compound, space group, case, functional, remark, result
CsTl5Br6, C2/m, -, r2SCAN+rVV10, -, hole effective mass along a direction 10° from [101] 0.65 m₀; hole effective mass along a direction 10° from [101̄] 0.90 m₀; m_h* (∥ b) 1.4 m₀
GeSi₂O₆(010), P2₁2₁2₁, -, DFT (r2SCAN), -, surface energy per unit area 0.86 J/m²
Ta2VTe2Se4, P3m1, -, r2SCAN + spin-orbit coupling, -, local orbital moment on V for spin quantisation along the c axis 0.003 μB
Sn₇Ge₃O₂₀, Cmmm, -, DFT (r2SCAN), -, V/N 11.3 Å^3/atom
CuInTeS, Cc, -, PET-OMAD-S (machine-learned potential), -, V/N 24.8 Å^3/atom
LiMnFeO4, Imma, -, r2SCAN+U, -, E_form -1.94 eV/atom
Mn₂IrAl, I4̄m2, -, DFT (r2SCAN), -, Fermi-level spin polarization magnitude 63 %; min(E_non-FM) − E_FM -126 meV per magnetic atom
amorphous 75Al₂O₃–25Y₂O₃ (mol%), -, -, r2SCAN+rVV10, a learned potential made the glass; this method failed its lab check; its conductivities tend to be low, Allen-Feldman thermal conductivity at 600 K 1.43 W m-1 K-1
Mn₄GeSe₈, F4̄3m, -, DFT (r2SCAN), -, averaged Mn self-IFC 118 N/m; averaged Ge self-IFC 125 N/m; averaged Se self-IFC 81 N/m
ZrCoBi(110)/K₂O(110) interface, -, -, r2SCAN+rVV10, -, separation work 2.14 J/m²; shortest film–substrate distance 2.00 Å; potential step due to the interface dipole 4.07 eV
K2CoF2Br2, C2/m, -, PBEsol+DMFT, -, long-time d-shell moment in the paramagnet (maximum over sites) 2.951 μB; largest instantaneous d-shell magnetic moment 2.964 μB
alpha-aluminum oxide, -, carbon-for-aluminum substitution adjacent to a germanium-for-aluminum substitution, hybrid DFT (HSE06), C_Al–Ge_Al(-3) has rearranged away from the named sites; the host may rearrange around C_Al–Ge_Al(-3); the host may rearrange around C_Al(-2), E_bind (positive if bound) for C_Al[2-] + Ge_Al[-] ⇌ (C_Al–Ge_Al)[3-] 1.86 eV
C₁₆H₁₇NO₂S, P1̄, -, r2SCAN+rVV10, -, principal component of the electric field gradient at the nitrogen site -9.92 ×10²¹ V/m²; electric field gradient asymmetry η at the nitrogen nucleus 0.29; magnitude of C_Q(N) 4.90 MHz; max. NQR freq. (N) 4.04 MHz; principal component of the electric field gradient at the sulfur site 3.04 ×10²¹ V/m²; electric field gradient asymmetry η at the sulfur nucleus 0.39
Sm(SeO3)Cl, Pnma, Ce on Sm's site, r2SCAN with HSE06 band edges, -, "spectral width of the emission at T = 300 K (e⁻ capture, initial q = +1) 0.64 eV"
Sr2GeTe2S2, P21/m, electrons, r2SCAN + spin-orbit coupling, "The undoped crystal's own electrons and holes change the coefficient by 10 μV/K or more up to 10¹⁹ per cm³ at 900 K, and the second set's often at heavier doping and lower temperature too. Those values hang on the gap, and on giving electrons and holes the same relaxation time. r2SCAN usually makes a gap too narrow. HSE06 gives these bands a gap of 0.99 eV", thermoelectric power at 600 K and a carrier density of 1e+18 cm⁻³ -506 μV/K; thermoelectric power at 600 K and a carrier density of 1e+19 cm⁻³ -317 μV/K; thermoelectric power at 600 K and a carrier density of 1e+20 cm⁻³ -141 μV/K; thermoelectric power at 600 K and a carrier density of 1e+21 cm⁻³ -63 μV/K
CrNi₉Si₂, P4/mmm, -, DFT (r2SCAN), -, N(E_F) 0.62 per eV per atom